Q: What does DFT (LDA) give for cubic WO3?
A: The volume of the unit cell (4 atoms) is 54.34 Å³.

Q: What does DFT-r2SCAN give for MgZn3Se3Te [Pmm2]?
A: The volume of the unit cell is 200.3 Å³ and the number of atoms in the cell is 8.

Task: estimate the DFT-PBE result for Hf3NbC4 [R-3m].
Answer: volume of the unit cell (hexagonal axes, 24 atoms) 292.6 Å³ and volume per atom 12.19 Å³

Q: What does DFT-r2SCAN give for LaTh2GaAs2 [Imm2]?
A: The volume of the unit cell (Z = 2) is 341.0 Å³.

Task: estimate the DFT-r2SCAN result for Tl3SbS3 [R3m].
Answer: volume of the unit cell (hexagonal axes, Z = 3) 609.0 Å³

Task: estimate the PET-OMAD-S (machine-learned potential) result for In3P2As [C2/m].
Answer: volume of the unit cell (24 atoms) 636.0 Å³

Q: What does PBEsol+D3(BJ) give for BaAlInO4 [P6_3]?
A: The volume of the unit cell (14 atoms) is 228.9 Å³.

Q: What does DFT-PBEsol give for Sn2C3 [I-4m2]?
A: The volume of the unit cell is 274.6 Å³ and the number of atoms in the cell is 20.

Task: estimate the r²SCAN+D3(BJ) result for rhombohedral YOCl.
Answer: volume of the unit cell (hexagonal axes, Z = 6) 345.0 Å³

Q: What does WC give for GeSc2Se2Te2 [Imm2]?
A: The volume of the unit cell is 361.1 Å³, the number of atoms in the cell is 14 and the volume per atom is 25.80 Å³.

Q: What does PBE+U give for EuVGe3 [P6_3/mmc]?
A: The volume of the unit cell (Z = 2) is 195.5 Å³.

Task: estimate the DFT-r2SCAN result for UReC2 [Pnma].
Answer: volume of the unit cell 197.3 Å³ and number of atoms in the cell 16

Q: What does r²SCAN+rVV10 give for GdDyCCl2 [P3m1]?
A: The volume of the unit cell is 109.9 Å³ and the number of formula units Z is 1.

Q: What does DFT-r2SCAN give for CeVOSe2 [C2/m]?
A: The volume of the unit cell is 374.8 Å³ and the number of formula units Z is 4.

Task: estimate the DFT-PBE result for Pt2Pd2SiGe3 [Pm].
Answer: volume of the unit cell (8 atoms) 131.1 Å³

Task: estimate the DFT-PBEsol result for CuAlTe2 [Pmn2_1].
Answer: volume of the unit cell 216.4 Å³ and number of formula units Z 2

Q: What does PBE0 give for sulvanite-type Cu3NbS4?
A: The volume of the unit cell (Z = 1) is 172.0 Å³.

Task: estimate the DFT-r2SCAN result for rhombohedral BaTiO3.
Answer: volume of the unit cell (hexagonal axes, 15 atoms) 195.4 Å³

Task: estimate the DFT-r2SCAN result for Rb2Hg3C22 [P2/m].
Answer: volume of the unit cell (Z = 1) 382.9 Å³ and volume per atom 14.18 Å³

Q: What does GAM give for Zn4SSe2Te [P-4m2]?
A: The volume of the unit cell is 202.1 Å³, the number of atoms in the cell is 8 and the volume per atom is 25.26 Å³.

Task: estimate the DFT-PBE result for Sc2YAl3N6 [C2/m].
Answer: volume of the unit cell 264.3 Å³ and number of formula units Z 2

Q: What does r²SCAN+D4 give for Zr2Se3S3 [Pm]?
A: The volume of the unit cell is 185.3 Å³ and the number of formula units Z is 1.

Task: estimate the r²SCAN+U result for Rb4CoSi2O7 [P-1].
Answer: volume of the unit cell 261.7 Å³, number of formula units Z 1 and volume per atom 18.69 Å³

Task: estimate the DFT-r2SCAN result for Ca3Ga2Si4 [C2/m].
Answer: volume of the unit cell 377.8 Å³, number of atoms in the cell 18 and volume per atom 20.99 Å³